Computed values

bismuth oxyiodide (001) covered by ThGe(100) | r²SCAN+rVV10 (remark: this method failed a lab check: work of separation) | work of separation: 0.40 J/m^2
Ta2CTe2 in R-3m | LDA+SOC | near-Fermi-level density of states (DOS, window half-width ≈ 0.2 eV): 0.241 states/eV per atom